Task: estimate the r²SCAN with HSE06 band edges result for erbium at the cadmium position in cadmium pyroborate in #2 (Wyckoff 2i, x = 0.25, y = 0.78, z = 0.63, growth conditions giving the defect its lowest formation energy).
Answer: defect formation enthalpy with the Fermi energy at midgap -0.56 eV